First-principles data

WNbSi4 (P-1, #2)
functional: r2SCAN
volume of the unit cell: 83.99 Å³
number of formula units Z: 1
volume per atom: 14.00 Å³

GaSnBi (I4mm)
functional: r2SCAN+rVV10
unit cell volume (Z = 2): 152.0 Å³

ordered Hf0.5Ti0.5SiO4 (I-4m2, #119)
functional: PBE
unit cell volume (24 atoms): 252.1 Å³

CoNi6Al (P4/mmm)
functional: EAM (force field)
unit cell volume (8 atoms): 91.89 Å³
volume per atom: 11.49 Å³

In4Au3La (R-3m, #166)
functional: r2SCAN
cell volume (hexagonal axes, Z = 3): 609.4 Å³
volume per atom: 25.39 Å³

NbGaCoO6 (Pna2_1, #33)
functional: r2SCAN+U
volume of the conventional unit cell: 429.5 Å³
number of atoms in the cell: 36
volume per atom: 11.93 Å³

Sr2AlTe4 (P21/m)
functional: r2SCAN
volume of the unit cell (Z = 2): 478.7 Å³

Co2Ge3S8 (I-4, #82)
functional: r2SCAN
volume of the conventional unit cell: 552.5 Å³
number of atoms in the cell: 26

PuP2H8Cl6 (Fm-3m, #225)
functional: r2SCAN+rVV10
cell volume V (68 atoms): 1208 Å³

Sn2InAu2Sb (P-4m2, #115)
functional: PBEsol
unit cell volume: 147.9 Å³
number of atoms in the cell: 6

Fe4Mn (R-3m, #166)
functional: revTPSS
remark: doubtful
unit-cell volume (hexagonal axes): 149.5 Å³
number of formula units Z: 3

Al3InGa2Te6 (Cm)
functional: PBEsol
volume of the unit cell (24 atoms): 606.2 Å³

ZrW3S6Te2 (Imm2, #44)
functional: HSE06+D3(BJ)
cell volume (Z = 2): 464.3 Å³
volume per atom: 19.35 Å³

ZrRu4Ge3 (Im-3m, #229)
functional: HSE06
unit cell volume (16 atoms): 226.6 Å³

AuCs2I6Br (I4/mmm, #139)
functional: r2SCAN+rVV10
unit cell volume (20 atoms): 863.4 Å³

BiSeCl (bismuth selenochloride) (P2_1/m, #11)
functional: r2SCAN+rVV10
cell volume: 179.2 Å³
number of atoms in the cell: 6
volume per atom: 29.86 Å³